First-principles data

Formula, Symmetry, Functional, Result
NbDyO4, "I41/a, #88", r2SCAN+rVV10, unit cell volume (Z = 4) 292.1 Å³
LaCN2Br, "P21/m, #11", r2SCAN, cell volume V 170.0 Å³; number of atoms in the cell 10
ZnAg2O2, "Ibam, #72", PBEsol, volume of the conventional unit cell (20 atoms) 344.6 Å³
Al5Ta3, "Pmmm, #47", PBE, cell volume V (8 atoms) 131.3 Å³
Sr4Te3, "R-3m, #166", PBEsol, volume of the conventional unit cell (hexagonal axes) 830.0 Å³; number of formula units Z 3
B1 PbSe, -, PBE, unit cell volume 242.2 Å³; number of atoms in the cell 8
CsPd2S3, R-3m, r2SCAN+rVV10, cell volume V (hexagonal axes) 892.8 Å³; number of atoms in the cell 36
La2Li2Ge3, "Cmcm, #63", PBEsol, unit cell volume (28 atoms) 587.4 Å³
MnY2KO5, "Immm, #71", r2SCAN+U, cell volume 242.3 Å³; number of formula units Z 2; volume per atom 13.46 Å³
ScDySb, "P4/nmm, #129", r2SCAN, unit cell volume (6 atoms) 153.1 Å³
NiCo2Fe2, "I4mm, #107", PET-OMat-S (machine-learned potential), unit cell volume (Z = 2) 113.1 Å³
HgTa3, "Pm-3n, #223", HISS, unit cell volume 146.1 Å³; number of formula units Z 2; volume per atom 18.26 Å³